Simulation summary

Zr3Al (space group Pm-3m) | RPBE (remark: −2.16 eV on another face) | adsorption energy of OH calculated with the RPBE functional -1.936 eV